Within r²SCAN, Hf₄Zn₃Ga [Pmmm] is found to have an imaginary part of the interband dielectric function at 0.5 eV of 46, an imaginary part of the interband dielectric function at 0.75 eV of 45, an imaginary part of the interband dielectric function at 1 eV of 40, an imaginary part of the interband dielectric function at 1.25 eV of 38, an imaginary part of the interband dielectric function at 1.5 eV of 26 and an imaginary part of the interband dielectric function at 2 eV of 18.
Within r²SCAN, La2MgNi2 [Cmmm] is found to have an imaginary part of the interband dielectric function at 3 eV of 10 and an imaginary part of the interband dielectric function at 5 eV of 4.8.